DFT results

| Crystal | Space group | Method | Result |
|---|---|---|---|
| ferroelectric orthorhombic zirconium oxide | - | rigid-ion Morse (force field) | unit cell volume 136.9 Å³; number of formula units Z 4 |
| ZrNbAl4 intermetallic | F-43m | DFT-HSE06 | unit cell volume (Z = 4) 397.3 Å³; volume per atom 16.56 Å³ |
| silver palladium bromide Ag2PdBr4 | P4/mmm | DFT-r2SCAN | volume of the unit cell 184.8 Å³; number of formula units Z 1 |
| AlBi2FeO6 | R3 | PET-OMat-S (machine-learned potential) | volume of the conventional unit cell (hexagonal axes) 364.2 Å³; number of formula units Z 3 |